DFT results

Q: What does r2SCAN give for the 119Sn Mössbauer effect in BaAlSn (P6₃/mmc)?
A: The isomer shift against CaSnO3 or SnO2 (Sn) is 1.81 mm/s, the quadrupole splitting (Sn) is 0.31 mm/s, the field gradient Vzz (Sn) is -3.70 ×10²¹ V/m² and the field gradient's asymmetry (Sn) is 0.00.

Q: What does r2SCAN give for Sc3HfIr4 (I4/mmm)?
A: The interband ε2 (3 eV) is 8.4 and the interband ε2 (5 eV) is 18.